Formula  Space group  System  Theory  Remark  Result
Hg3Te2Br2  I213  -  r2SCAN+rVV10  -  max. phonon frequency 183 cm-1; highest Γ-point LO phonon wavenumber 183 cm-1; centroid of the phonon DOS 81 cm-1; first-moment Debye temperature 155 K; largest phonon DOS gap 37 cm-1; zero-point energy correction 15.0 meV/atom
Nb2MoVS8  Imm2  P substituting for S (site 1 of 4), 1 in 16  LDA  -  density of electronic states g(E) within roughly 0.4 eV on either side of the Fermi level 0.625 states/eV per atom
cubic Ba₂LaReO₆  Fm-3m, No. 225  -  r²SCAN  -  number of electrons in occupied 5p states per Ba atom 5.9; band center ε_5p − E_F of occupied Ba states -13.72 eV; number of electrons in occupied 5d states per La atom 1.4; band center ε_5d − E_F of occupied La states -4.71 eV; number of electrons in occupied 4f states per La atom 0.3; band center ε_4f − E_F of occupied La states -3.83 eV
HfCo7  P4/mmm  -  r²SCAN  -  number of electrons in occupied 5d states per Hf atom 3.4; band center ε_5d − E_F of occupied Hf states -3.26 eV; number of electrons in occupied 3d states per Co atom 7.8; band center ε_3d − E_F of occupied Co states -2.67 eV
monoclinic AgGe₂As₃  Cc, No. 9  for T = 300 K  r²SCAN  -  percentage ratio of third-order to harmonic forces under classical thermal sampling 18; 100 × τ_4ph⁻¹/τ_total⁻¹ for heat-carrying modes 12
rhombohedral LiScPb₂O₆  R3, No. 146  -  N12-SX  -  computed band gap 2.29 eV
monoclinic CaMgTaN₃  P2₁/m, No. 11  -  HSE  -  computed lowest direct bandgap 2.00 eV; computed fundamental gap including spin–orbit effects 1.90 eV; computed spin-orbit-corrected direct band-gap energy 1.99 eV
Sc6Rh5Cu  Immm  -  r²SCAN  -  ħω_p 4.12 eV; RMS Fermi velocity 4.66 ×10⁵ m/s; product of resistivity and mean free path 14.4 ×10⁻¹⁶ Ω m²; minimum plasma energy ħω_p 3.27 eV; largest intraband plasma frequency 4.50 eV; best-axis ρλ 12.6 ×10⁻¹⁶ Ω m²
SrBi₂O₄(100) grown on MgO(100), coincidence cell 2  -  -  r2SCAN+rVV10 with HSE06 band edges  -  valence-band offset (film minus the substrate) 0.640 eV; conduction-band offset (film minus the substrate) -2.52 eV
cubic Rb₂PtCl₆  Fm-3m, No. 225  strontium on the rubidium site (SrRb), Δμ at the growth limit of lowest defect ΔH_f  r2SCAN+rVV10 with HSE06 band edges  further charges may be stable  formation energy with the Fermi level at midgap 0.28 eV
orthorhombic TaCoB₃  Cmcm, No. 63  -  r²SCAN  -  atomic volume 8.6 Å^3/atom
cubic perovskite CsSrF₃  -  (110) slab, terminated by a half layer of F over CsSrF  r²SCAN  -  outward relaxation of surface F atoms relative to the slab center -0.74 Å
cubic K₂NaCrF₆  Fm-3m, No. 225  (110) slab, 5.8 Å thick layer  HISS  -  computed band gap 6.42 eV
Rb5Hg3F12  P-62m  -  r²SCAN  -  current spin polarisation P -100 %
beta-Li₃BN₂  -  holes  HSE06 with spin–orbit coupling  -  maximum PF/τ at 300 K 9.7 ×10¹⁰ W/(m K² s); maximum PF/τ at 600 K 23 ×10¹⁰ W/(m K² s); maximum PF/τ at 900 K 37 ×10¹⁰ W/(m K² s)
triclinic Fe₃IBr₇  P1, No. 1  -  r2SCAN+U+rVV10  -  m*_h (4° off [01−1]) 0.82 m0; m*_h (10° off [111]) 6.5 m0; m_h at 17° to the (100) plane normal 20 m0